According to r2SCAN+rVV10, amorphous Hf55Ta27Si18 oxide (remark: a learned potential made the glass) has an optical relative permittivity ε_opt of 3.84 and a zero-frequency dielectric constant of 14.5. At the r2SCAN level, Sr4Zn3Si5 [P-6m2] shows a minimum Si–Si interatomic distance of 2.44 Å, a Zn–Si nearest-neighbor distance of 2.44 Å, a Sr–Zn nearest-neighbor distance of 3.32 Å and a Sr–Si nearest-neighbor distance of 3.33 Å. At the r2SCAN+D3(BJ) level, CaSe [R-3m, rhombohedral] shows a m_h* (harmonic average over directions) of 1.086 m₀. According to r2SCAN shifted to the HSE06 gap, TaNa2RbO4 [I-42m, tetragonal] has a threshold energy for direct absorption of 1 per micrometer of 6.32 eV, a computed optical absorption onset relative to E_g of 0.75 eV, a threshold energy for direct absorption of 10 per micrometer of 7.27 eV, an optical absorption coefficient for vertical transitions at a wavelength of 589 nm of 0.00 per μm and a photovoltaic efficiency limit of a 0.5 μm film from direct optical transitions of 0.0 %. At the r2SCAN with HSE06 band edges level, an O vacancy (V_{O}) in MgBa2B6O12 [R-3, rhombohedral] (18f site at (0.05, 0.22, 0.41)) shows a no-phonon line energy for hole trapping by the defect in charge state -1 of 5.81 eV, a reorganisation energy λ for hole capture by a centre of charge -1 of 1.09 eV, a ⟨ħω⟩ (h⁺ capture, initial q = -1) of 120 meV, a classical activation barrier to radiationless hole capture at a centre of charge -1 of 5.14 eV, a peak emission energy E_em for hole capture at charge -1 (if radiative) of 4.73 eV and a free-to-bound emission linewidth at 300 K (hole capture in charge state -1) of 0.86 eV. According to PET-OMAD-S+D3(BJ) (machine-learned potential), BiBeLi [P63mc, hexagonal] has an elastic stiffness coefficient c44 of 41.79 GPa, a Hill-averaged Poisson ratio of 0.189, a longitudinal sound speed in the polycrystalline material of 3.990 km s⁻¹, a speed of sound (shear waves, polycrystal) of 2.471 km s⁻¹ and an elastic-constant Debye temperature T_D of 315.2 K. According to CHGNet 0.3.0 (machine-learned potential), InCu2 [C2/c, monoclinic] (biaxially strained by +2.4% in the (010) plane) has an E(ε) − E(0) of 4.266 meV/atom and an average of the two in-plane principal stresses (tension taken as positive) of 1.821 GPa. According to r2SCAN+rVV10 with HSE06 band edges, Be-site Li (Li_{Be}) in Sn2CdBeAs4 [I-4, tetragonal] (optimal growth conditions for forming the defect) has a defect formation energy at mid-gap of 0.32 eV. According to HSE06, the (11-1) surface plane of beta-Mo2ZrO8 (top layer 2 O, then O, from the bulk band edges) has a surface IP of 9.3 eV. According to r2SCAN, Ta2Ru2LaBa3O12 [P-4m2, tetragonal] has a density ρ of 8.20 g/cm³, a crystal binding energy relative to isolated atoms of 6.43 eV per atom and a D(E_F) of 0.286 per eV per atom. According to r2SCAN+SOC, n-type conduction in cubic PbF2 has a thermoelectric power at 900 K and a carrier density of 1e+18 cm⁻³ of -741 μV K⁻¹, a thermoelectric power at 900 K and a carrier density of 1e+19 cm⁻³ of -542 μV K⁻¹, a thermoelectric power at 900 K and a carrier density of 1e+20 cm⁻³ of -345 μV K⁻¹ and a thermoelectric power at 900 K and a carrier density of 1e+21 cm⁻³ of -161 μV K⁻¹. According to PBEsol, Pd2Ti [I4/mmm, tetragonal] has a volume of 15 Å³/atom.